Compound  Symmetry  Functional  Result
U2CN2  P-3m1  DFT-r2SCAN  unit cell volume 69.55 Å³; number of formula units Z 1; volume per atom 13.91 Å³
Cs3Ac(PO4)2  P21/m  DFT-r2SCAN  unit cell volume (28 atoms) 500.9 Å³
Co2Fe2PdPtNi2  P2/m  EAM (force field)  unit cell volume 95.95 Å³; number of formula units Z 1
beta-Fe2O(PO4)  -  r²SCAN+U  unit cell volume 360.0 Å³; number of formula units Z 4